Computed values

According to r²SCAN+rVV10, O<sub>4</sub>TaTl<sub>3</sub> in P6<sub>3</sub> has a volume of the conventional unit cell of 326.2 Å³ and a number of atoms in the cell of 16.
At the GGA-PBEsol level, CaGe<sub>4</sub>MgO<sub>10</sub> in P1 shows a cell volume of 175.6 Å³ and a number of formula units Z of 1.
At the GGA-PBEsol level, LaO<sub>4</sub>Rb<sub>2</sub>Y in P2/m shows a unit cell volume of 144.0 Å³ and a number of atoms in the cell of 8.
At the r²SCAN level, CaMgMo<sub>2</sub>N<sub>4</sub> in P-3m1 shows a volume of the conventional unit cell of 83.36 Å³ and a number of formula units Z of 1.